According to r2SCAN+rVV10, Na2CdPaSe4 (P2/m) has a magnetic moment of 0.00 μB per formula unit.
According to r2SCAN, CoCu (P4/nmm) (remark: another spin order may be lower) has a magnetic moment of 1.80 μB per formula unit.
According to r2SCAN, Ba2TaO5 (P21) (remark: the magnetic order is undecided) has a magnetic moment of 0.20 μB per formula unit.
At the LDA level, ZnCu3O4 (Pmm2) shows a magnetic moment of 0.00 μB per formula unit.
At the r2SCAN+U level, CrTiF6 (P-1) shows a magnetic moment of 0.00 μB per formula unit.
At the r2SCAN+U+rVV10 level, Sc₂TiO₅ (Cmc2₁) shows a magnetic moment of 0.00 μB per formula unit.
At the r2SCAN level, Ca₂RhAlO₆ (C2/m) shows a magnetic moment of 2.0 μB per formula unit.
According to r2SCAN, CrPdFe₂Ni₂ (Imm2) (remark: not the ground state; doubtful: two programs disagree under PBEsol) has a magnetic moment of 11.36 μB per formula unit.
At the r2SCAN level, CaPd₃H₂ (P4/mmm) shows a magnetic moment of 0.00 μB per formula unit.
At the r2SCAN level, Sr₄HfO₆ (R3̄c) shows a magnetic moment of 0.00 μB per formula unit.
According to HSE06, titanium dioxide(H) has a magnetic moment of 0.00 μB per formula unit.
At the r2SCAN level, Tl₂HfO₃ (Pnma) shows a magnetic moment of 0.00 μB per formula unit.
According to r2SCAN, LaYP₂ (R3̄m) has a magnetic moment of 0.00 μB per formula unit.
At the r2SCAN+rVV10 level, Mo9NiSi6 (I-42m) shows a magnetic moment of 0.00 μB per formula unit.
According to SOGGA, SrCa₅Ir₂O₁₂ (P1) (remark: another spin order may be lower) has a magnetic moment of 6.0 μB per formula unit.
According to r2SCAN, KB2PO6 (Ama2) has a magnetic moment of 0.00 μB per formula unit.
According to r2SCAN+rVV10, Cs₄Sn₃I₂Br₁₀ (P4/m) has a magnetic moment of 0.00 μB per formula unit.
According to r2SCAN+rVV10, LiSmTe2 (R-3m) (remark: 4f moments left out) has a magnetic moment of 0.00 μB per formula unit.
At the r2SCAN+U+rVV10 level, Mn₃O₅ (C2/c) shows a magnetic moment of 11.00 μB per formula unit.
At the r2SCAN+U level, Mg₃Co₂Mn₂O₈ (C2/m) shows a magnetic moment of 0.00 μB per formula unit.
According to r2SCAN+rVV10, Ba₃(AsO₄)As (R3m) has a magnetic moment of 0.00 μB per formula unit.
At the r2SCAN+rVV10 level, AcGeBi (Cmcm) shows a magnetic moment of 0.00 μB per formula unit.
At the r2SCAN level, TaVC (P3m1) shows a magnetic moment of 0.00 μB per formula unit.
According to r2SCAN+rVV10, NaCaAlTeO₆ (P2₁) has a magnetic moment of 0.00 μB per formula unit.
At the r2SCAN+U level, Sr₃MnAsF₅ (P4/nmm) shows a magnetic moment of 0.00 μB per formula unit.
At the r2SCAN level, CdSb₂O₄ (C2/m) shows a magnetic moment of 0.00 μB per formula unit.
At the r2SCAN level, half-Heusler ThPtSn shows a magnetic moment of 0.00 μB per formula unit.
According to PBE0, CoNiF₄ (Cmmm) has a magnetic moment of 1.00 μB per formula unit.
According to r2SCAN+rVV10, NaNi2AlO6 (C2/c) has a magnetic moment of 0.00 μB per formula unit.
At the r2SCAN+rVV10 level, Tl₃(CO₃)F (P2₁) shows a magnetic moment of 0.00 μB per formula unit.
At the r2SCAN level, Mn₁₀FeCoNi₈ (I4/m) (remark: another spin order may be lower) shows a magnetic moment of 46.88 μB per formula unit.
At the r2SCAN+U level, RbVTeO₆ (P3) shows a magnetic moment of 0.00 μB per formula unit.